Computed values

crystal & space group & system & method & result \\
\hline
Rb2Cd2PoO6 & C2/m & - & r2SCAN shifted to the HSE06 gap & theoretical optical absorption onset relative to Eg 0.64 eV; direct optical absorption onset E_onset at 10 μm⁻¹ 3.71 eV; α_direct at λ = 589 nm 0.00 per μm; ideal PCE at 0.5 μm absorber thickness (direct transitions only) 4.5 % \\
CsZr6Te2 & I4/mmm & - & r2SCAN+rVV10 & bulk modulus K 65 GPa \\
Sc3CF3 & R-3 & isolated sheet, 1 layer & r2SCAN+D3(BJ)-ATM & cleaving energy 0.39 J/m^2 \\
VNiRhIr & Pmmm & - & r2SCAN meta-GGA & mean combined spin moment of each V atom and the polarization it induces 0.62 Bohr magnetons \\